Al3GeCN3 (Pm) by HSE06 => magnetic moment 0.00 μB per formula unit
HfSeSi (P4/nmm) by rev-vdW-DF2 => magnetic moment 0.00 μB per formula unit
Cs<sub>3</sub>F<sub>4</sub>S<sub>2</sub>Sb (Pc) by r²SCAN+rVV10 => magnetic moment 0.00 μB per formula unit
Y-Mg-Ni compound Y<sub>4</sub>MgNi (F-43m) by r²SCAN => magnetic moment 0.81 μB per formula unit
V2CrGaO6 (R3) by HSE12s (remark: other calculations of this phase find no net moment) => magnetic moment 1.0 μB per formula unit
Ba<sub>2</sub>FeF<sub>6</sub> (barium iron fluoride) (I4/mmm) by r²SCAN+U => magnetic moment 0.00 μB per formula unit
Mg6Be24Se25S5 (P-4m2) by r²SCAN+rVV10 => magnetic moment 0.00 μB per formula unit
CrCdInF<sub>6</sub> (chromium cadmium indium fluoride) (P312) by r²SCAN+rVV10 (remark: another spin order may be lower) => magnetic moment 3.00 μB per formula unit
Cu2HgS2 (P21/c) by r²SCAN => magnetic moment 0.00 μB per formula unit
NaMn<sub>2</sub>AuP<sub>2</sub> (sodium manganese gold phosphide) (I4mm) by HSE06 => magnetic moment 0.00 μB per formula unit
thiourea (CH4N2S) (Pnma) by r²SCAN+rVV10 => magnetic moment 0.00 μB per formula unit
NaAuS (Fddd) by r²SCAN => magnetic moment 0.00 μB per formula unit
CdGa<sub>2</sub>SnAs<sub>4</sub> (cadmium gallium tin arsenide) (I-42m) by r²SCAN+rVV10 => magnetic moment 0.00 μB per formula unit
AcIrGaSn2 (I4mm) by r²SCAN => magnetic moment 0.00 μB per formula unit
Pd-Ni compound Pd<sub>7</sub>Ni<sub>3</sub> (C2/m) by r²SCAN => magnetic moment 5.08 μB per formula unit
Ni<sub>10</sub>SnGe (nickel tin germanide) (C2/m) by HSE06 (remark: doubtful: it relaxed to a cell whose proportions differ from the given one's by over 8%; another spin order may be lower) => magnetic moment 6.48 μB per formula unit